Simulation summary

Calculations on ThFe2Al10 (Cmcm) with r2SCAN yield a ΔE_hull of 0.0 meV atom⁻¹, an atomization energy per atom of 4.23 eV per atom, a N(EF) of 0.21 per eV per atom, a γ_band of 6.4 mJ/(mol K²), a mass density of 4.99 g/cm3 and a formation energy E_f calculated with spin–orbit coupling (SOC) of -0.294 eV per atom. With r2SCAN, we obtain for CoRhGe (P4/nmm) a ΔE_hull of 104 meV atom⁻¹, an atomization energy per atom of 4.95 eV per atom, a N(EF) of 0.34 per eV per atom, a γ_band of 2.43 mJ/(mol K²) and a mass density of 9.77 g/cm3. Calculations on RbAlF4 (Pmmn) with r2SCAN yield a vibrational entropy at 50 K of 16.2 J/(mol K), a vibrational entropy at 100 K of 46.8 J/(mol K), a vibrational entropy at 200 K of 102.6 J/(mol K), a vibrational entropy at 298 K of 147.0 J/(mol K), a vibrational entropy at 600 K of 240.0 J/(mol K) and a vibrational entropy at 1000 K of 313.8 J/(mol K). Calculations on Ba2Pt5Si (I4mm) with r2SCAN yield a ΔE_hull of 99 meV atom⁻¹, an atomization energy per atom of 5.44 eV per atom, a N(EF) of 0.33 per eV per atom, a γ_band of 6.24 mJ/(mol K²), a mass density of 11.66 g/cm3 and a formation energy E_f calculated with spin–orbit coupling (SOC) of -0.748 eV per atom. With PBEsol+DMFT, we obtain for VSn (I4/mmm) a Sommerfeld coefficient γ of 5.258 mJ/(mol K²). With PBEsol+DMFT, we obtain for TaRu3O8 (R-3) a Sommerfeld coefficient γ of 121.4 mJ/(mol K²). Calculations on Ti2Ag2CoCuAl2 (P-4m2) (lattice parameters set to Ti2Rh2CoCuAl2 values) with PBEsol+DMFT yield a Sommerfeld coefficient γ of 14.752 mJ/(mol K²). With r2SCAN, we obtain for LiSmGe2 (Pnma) a ΔE_hull of 0.0 meV atom⁻¹, a N(EF) of 0.31 per eV per atom, a γ_band of 2.96 mJ/(mol K²) and a mass density of 6.25 g/cm3. Calculations on SnICl (Pnma) with r²SCAN+rVV10 yield a vibrational entropy at 50 K of 31.2 J/(mol K), a vibrational entropy at 100 K of 67.5 J/(mol K), a vibrational entropy at 200 K of 114.0 J/(mol K), a vibrational entropy at 298 K of 142.8 J/(mol K), a vibrational entropy at 600 K of 194.4 J/(mol K) and a vibrational entropy at 1000 K of 232.5 J/(mol K). With r²SCAN+U, we obtain for cesium tetrafluoromanganate(II) (Cs2MnF4) (I4/mmm) a vibrational entropy at 50 K of 34.3 J/(mol K), a vibrational entropy at 100 K of 92.4 J/(mol K), a vibrational entropy at 200 K of 184.1 J/(mol K), a vibrational entropy at 298 K of 247.1 J/(mol K), a vibrational entropy at 600 K of 364.7 J/(mol K) and a vibrational entropy at 1000 K of 452.9 J/(mol K). Calculations on CaPd4Pt2 (I4/mmm) with r2SCAN yield a ΔE_hull of 55 meV atom⁻¹, an atomization energy per atom of 4.66 eV per atom, a N(EF) of 0.96 per eV per atom, a γ_band of 15.89 mJ/(mol K²), a mass density of 12 g/cm3 and a formation energy E_f calculated with spin–orbit coupling (SOC) of -0.394 eV per atom. Calculations on Y2CoRu3P4 (C222) (-1% equibiaxial strain in (001)) with PBEsol+DMFT yield a Sommerfeld coefficient γ of 20.42 mJ/(mol K²). Calculations on amorphous Cu57Y43 (at.%) with r2SCAN (remark: a learned potential made the glass) yield a vibrational entropy at 300 K of 4.91 k_B per atom and a ZPE of 23.1 meV atom⁻¹. Calculations on Pd2CuIn (Fm-3m) with PBEsol+DMFT yield a Sommerfeld coefficient γ of 3.340 mJ/(mol K²). With PBEsol+DMFT, we obtain for Hf2RuGe2 (P4/mbm) a Sommerfeld coefficient γ of 3.380 mJ/(mol K²). Calculations on amorphous Ti58Mo24W6Si12 (at.%) with r2SCAN (remark: a learned potential made the glass) yield a N(EF) of 0.93 per eV per atom and an unrenormalised electronic heat capacity coefficient of 2.6 ×10⁻⁴ k_B/K per atom.